| compound | symmetry | functional | result |
|---|---|---|---|
| Ga8Te7Se5 | P1 | r2SCAN+rVV10 | unit cell volume 565.0 Å³; number of atoms in the cell 20 |
| Heusler Co2MnGa | Fm-3m | SevenNet-l3i5 (machine-learned potential) | unit cell volume 187.0 Å³; number of formula units Z 4 |
| Cu3SbSe4 | Pmm2 | DFT-r2SCAN | unit-cell volume (8 atoms) 182.9 Å³; volume per atom 22.86 Å³ |
| BaAg3P | P63/mmc | DFT-r2SCAN | unit cell volume (Z = 2) 246.7 Å³ |
| MnCrO3 | P-1 | r2SCAN+rVV10 | unit cell volume 98.20 Å³; number of atoms in the cell 10 |
| ordered Cd0.5Hg0.5S | R3m | DFT-PBE | cell volume (hexagonal axes, 12 atoms) 318.6 Å³ |
| Cr4Mn2Zn3N3 | C2/c | DFT-r2SCAN | unit cell volume 557.3 Å³; number of formula units Z 4 |
| ZnGaAlS4 | I-4 | SevenNet-0 (machine-learned potential) | unit cell volume (14 atoms) 301.8 Å³ |